{"compound": "Rb3K3Hg3Te2Se", "space_group": "Imm2", "method": "GGA-PBEsol", "volume of the unit cell (24 atoms) [Å³]": 831.1}
{"compound": "Lu2ScIn", "space_group": "P4/mmm", "method": "r²SCAN", "volume of the unit cell [Å³]": 101.2, "number of atoms in the cell": 4}